First-principles data

Compound, Symmetry, Method, RPA energy difference ΔE = E(AFM) − E(FM) [meV per magnetic atom]
Ni3ZnB4O10, "P1, No. 1", the RPA on the spins' coupling (on r²SCAN+U's orbitals), -2